Computed values

formula & space group & system & theory & remark & result \\
\hline
Cs2NiVS4 & C2/c & - & r2SCAN+rVV10 & - & largest sphere-integrated spin magnetic moment 0.81 μB \\
monolayer WSSe stacked on monolayer MoxW1−xS2 (x = 0.25) & - & - & r2SCAN+rVV10 with HSE06 band edges & this method failed a lab check: barrier for holes & valence band offset ΔE_v (positive if lower in WSSe) -0.702 eV \\
CaMgZn11 & C2/m & - & r²SCAN & - & bulk modulus 73 GPa \\
Li4HoTm3S8 & R-3m & - & r²SCAN & - & E_above_hull 0.0 meV per atom; theoretical density 5.01 g/cm^3 \\
ZrTa3C & Pnma & - & r²SCAN & - & average volume per atom 16 Å³/atom \\
Hf3VTe8 & R-3m & - & r2SCAN+rVV10 & - & abs(m_spin) on V (SOC) 1.97 μB; net spin moment μ_S from a spin-orbit calculation 1.94 μB per formula unit \\
TiRh2Al & P4/mmm & - & HSE06 & - & calculated energy gap 0.0 eV \\
wurtzite ZnSe & - & holes & r2SCAN with spin–orbit coupling & - & thermopower at 600 K for a doping level of 1e+18 cm⁻³ 596 μV K⁻¹; thermopower at 600 K for a doping level of 1e+19 cm⁻³ 400 μV K⁻¹; thermopower at 600 K for a doping level of 1e+20 cm⁻³ 215 μV K⁻¹; thermopower at 600 K for a doping level of 1e+21 cm⁻³ 83 μV K⁻¹ \\